HSE run on monoclinic HfO2 in P21/c, Sn on Hf's site next to interstitial Cu finished: net spin moment (charge +3) = 0 μB, net spin moment (charge +2) = 1 μB, net spin moment (charge +1) = 0 μB, net spin moment (charge -1) = 0 μB